Calculated properties

HSE06 + SOC predicts that In0.25Ga0.75As0.8125P0.1875/In0.75Ga0.25P on GaAs(001) has a conduction band discontinuity ΔE_c (positive if higher in the second layer) of 0.078 eV, a valence band discontinuity ΔE_v (positive if higher in the first layer) of 0.371 eV, a calculated bandgap of the first layer of 1.166 eV and a calculated bandgap of the second layer of 1.615 eV. r2SCAN gives tetragonal Al3Au4MgSr2 (P-4m2, no. 115) a high-energy cut-off of the phonon spectrum of 35 meV. r2SCAN gives triclinic RhNiCo4 (P-1, no. 2) a D(E_F) of 0.90 per eV per atom. r2SCAN+rVV10 gives palmierite-type Ba3V2O8(0001) grown on cubic SrS(100) an ideal work of separation (W_sep) of 0.436 J/m^2, a shortest film–substrate distance of 2.74 angstrom and an interface dipole of -1.68 eV. r2SCAN+rVV10 gives amorphous Nb61Si26Zr13 oxide (remark: a learned potential made the glass; the cells have voids; this method failed its lab check; its conductivities tend to be low) a harmonic (Allen-Feldman) thermal conductivity at 600 K of 0.869 W m⁻¹ K⁻¹. perturbation theory (r2SCAN) predicts that hexagonal ZnSrOSe (P63mc, no. 186) has a high-frequency dielectric constant ε_∞ used in the AMSET calculation of 4.8. a dielectric-dependent hybrid + SOC predicts that the LaAlxLu1−xO3 (x = 0.5)–Sr0.5Pb0.5Zr0.75Ti0.25O3 heterointerface, strained to LaAl0.5Lu0.5O3 (001) (remark: this method failed a lab check: barrier for electrons) has a conduction band discontinuity ΔE_c (positive if higher in the second layer) of -2.312 eV. r2SCAN predicts that Ca2ZnAsN (P21/m) has an average LO phonon energy of 41 meV.